Simulation summary

Compound; Symmetry; Theory; Result
ZnPb2SSe2; Imm2; PBEsol; "unit cell volume 312.3 Å³; number of atoms in the cell 12; volume per atom 26.03 Å³"
magnesium germanium nitride (MgGeN2); P3m1; SevenNet-0 (machine-learned potential); "unit cell volume 49.51 Å³; number of formula units Z 1; volume per atom 12.38 Å³"
C15 Ir2Ca; -; PET-OMAD-S (machine-learned potential); "unit cell volume 419.2 Å³; number of atoms in the cell 24"
sodium tantalum niobium oxide Na2TaNbO6; P4mm; PBE; unit cell volume (10 atoms) 126.8 Å³
PbSnS2; Amm2; r2SCAN+rVV10+SOC; unit cell volume (8 atoms) 198.0 Å³
AmBi intermetallic; R-3m; LDA; unit cell volume (hexagonal axes, 6 atoms) 186.6 Å³
ZrPd5In4 intermetallic; P4/mmm; PET-MAD-S 1.6 (machine-learned potential); "unit cell volume 179.3 Å³; number of atoms in the cell 10"
TiMo; Fd-3m; PET-OMAD-S (machine-learned potential); "unit cell volume 246.1 Å³; number of formula units Z 8; volume per atom 15.38 Å³"